First-principles data

According to the study of a defect in HSE06 (with r2SCAN's lattice and size correction), the Se_Hf defect in monoclinic hafnium(IV) oxide (P21/c) has a defect's donor level by HSE06, below the conduction-band bottom of 4.78 eV, a defect's acceptor level by HSE06, above the valence-band top of 3.78 eV and a defect's deepest level by HSE06, from the nearer band edge of 1.93 eV.

At the the study of a defect in HSE06 (with r2SCAN+rVV10's lattice and size correction) level, the V_S defect in hexagonal InAl3S4 (P63/mmc) shows a defect's donor level by HSE06, below the conduction-band bottom of 2.00 eV, a defect's acceptor level by HSE06, above the valence-band top of 1.85 eV and a distance of the S vacancy's deepest level from a band edge, by HSE06 of 0.29 eV.

According to the study of a defect in HSE06 (with r2SCAN+rVV10's lattice and size correction), the H_i defect in tetragonal Zn4Sb2Te3 (P-4m2) has a defect's donor level by HSE06, below the conduction-band bottom of 1.15 eV, a defect's acceptor level by HSE06, above the valence-band top of 0.39 eV, a defect's deepest level by HSE06, from the nearer band edge of 0.39 eV and a formation energy of interstitial H⁺ at the valence-band top, from H2 gas, by HSE06 of 1.29 eV.